First-principles data

Crystal & Space group & Theory & Remark & Result \\
\hline
monoclinic ordered Ge$_{0.5}$Si$_{0.5}$O$_2$ & Cc, monoclinic & r2SCAN+D3(BJ) & - & unit-cell volume (24 atoms) 360.5 Å³ \\
KBiS2 & R-3m & DFT (PBE) & - & cell volume V (hexagonal axes) 334.5 Å³; number of formula units Z 3 \\
cubic Mg-Au-Ag compound Mg$_2$AuAg & Fm-3m, cubic & EAM (force field) & - & unit-cell volume 309.9 Å³; number of atoms in the cell 16; volume per atom 19.37 Å³ \\
tetragonal magnesium nickel oxide (Mg$_3$Ni$_2$O$_6$) & I4/mmm, tetragonal & DFT (PBEsol) & - & cell volume (22 atoms) 222.0 Å³ \\
hexagonal ordered Ta$_{0.75}$Nb$_{0.25}$N & P-62m, hexagonal & r2SCAN meta-GGA & - & cell volume V (24 atoms) 272.9 Å³ \\
tetragonal Rb$_2$OsOCl$_5$ & I4mm, tetragonal & r2SCAN+rVV10 & - & unit cell volume 461.2 Å³; number of atoms in the cell 18 \\
monoclinic Sr$_2$Ca$_2$Mg$_2$P$_2$BiSb & Cm, monoclinic & HSE06 hybrid DFT & - & cell volume V 579.8 Å³; number of formula units Z 2 \\
rhombohedral iron(III) sulfide (Fe$_2$S$_3$) & R-3c, rhombohedral & SevenNet-0 (machine-learned potential) & doubtful: it relaxed to a cell whose proportions differ from the given one's by over 8% & unit-cell volume (hexagonal axes) 422.8 Å³; number of formula units Z 6 \\
orthorhombic zirconium niobium silicide (ZrNb$_3$Si$_4$) & Pmm2, orthorhombic & PET-OMAD-S (machine-learned potential) & - & unit cell volume (8 atoms) 129.9 Å³; volume per atom 16.24 Å³ \\
orthorhombic lutetium scandate (LuScO$_3$) & Pnma, orthorhombic & SevenNet-0 (machine-learned potential) & - & unit cell volume (Z = 4) 242.2 Å³ \\
hexagonal Ti$_5$Si$_3$B & P6$_3$/mcm, hexagonal & r2SCAN meta-GGA & - & cell volume V 250.9 Å³; number of formula units Z 2; volume per atom 13.94 Å³ \\
tetragonal Y-Mg-Al compound Y$_2$MgAl & P4/mmm, tetragonal & DFT (PBEsol) & - & unit cell volume 98.09 Å³; number of formula units Z 1 \\